* cubic TaZrMo₄ (#216): MACE-MPA-0 (machine-learned potential) conventional cell volume (24 atoms) 421.6 Å³
* orthorhombic Na₂MgZnSbAs (#25): DFT-HSE06 cell volume V 145.3 Å³, number of formula units Z 1
* hexagonal Cr₃Ge (#194): DFT-PBEsol conventional cell volume 94.70 Å³, number of atoms in the cell 8
* hexagonal Nb₆FeSn₂ (#189): DFT-r2SCAN unit cell volume (Z = 1) 164.1 Å³
* rhombohedral PbGeAs₂ (#160): PBE+D3(BJ) unit cell volume (hexagonal axes, Z = 3) 360.3 Å³
* tetragonal Ta₂W₃ (#139): DFT-r2SCAN volume of the conventional unit cell (Z = 2) 166.0 Å³
* monoclinic BaTl₂Pb₄ (#12): DFT-r2SCAN conventional cell volume (14 atoms) 470.8 Å³
* CdHg2Te3 (Imm2): SevenNet-0 (machine-learned potential) unit-cell volume (Z = 2) 441.6 Å³
* monoclinic Sb₄Se₃Te₃ (#12): PET-OMAD-S (machine-learned potential) unit-cell volume 585.2 Å³, number of formula units Z 2
* orthorhombic HfZr₅N₆ (#47): PET-OMat-S (machine-learned potential) unit cell volume (12 atoms) 144.7 Å³
* cubic HfGa₁₂ (#225): SCAN+rVV10 volume of the conventional unit cell (Z = 4) 1126 Å³, volume per atom 21.65 Å³
* tetragonal gallium antimonide (#119): DFT-r2SCAN unit-cell volume 93.67 Å³, number of formula units Z 2
* Mo2SSe3 (P3m1): PET-OMAD-S+D3(BJ) (machine-learned potential) unit cell volume 108.2 Å³, number of atoms in the cell 6
* rhombohedral Ti₃Fe₈Si (#160): DFT-r2SCAN conventional cell volume (hexagonal axes) 465.8 Å³, number of atoms in the cell 36
* rhombohedral CsS₃Br (#160): DFT-PBEsol cell volume (hexagonal axes) 488.7 Å³, number of atoms in the cell 15
* SrNiH4 (Cmcm): DFT-r2SCAN cell volume 234.2 Å³, number of atoms in the cell 24, volume per atom 9.760 Å³
* tetragonal ScCr₂Ge₂ (#139): DFT-HSE06 unit-cell volume (Z = 2) 173.8 Å³
* monoclinic barium tin oxide (#11): DFT-PBEsol volume of the unit cell 208.3 Å³, number of atoms in the cell 10, volume per atom 20.83 Å³
* B1 strontium sulphide: DFT-PBEsol conventional cell volume 213.5 Å³, number of atoms in the cell 8
* cubic Pd₅Se₈ (#216): DFT-r2SCAN cell volume V (Z = 4) 1154 Å³, volume per atom 22.20 Å³
* NbZr2C2 (Immm): DFT-r2SCAN cell volume 147.4 Å³, number of formula units Z 2
* cubic LuPt₃B (#221): DFT-PBE unit cell volume 79.90 Å³, number of atoms in the cell 5
* NbTaCu2Al4 (C2): DFT-r2SCAN volume of the conventional unit cell 721.1 Å³, number of atoms in the cell 48
* rhombohedral PtAl₄Si (#166): DFT-r2SCAN unit cell volume (hexagonal axes, Z = 3) 315.3 Å³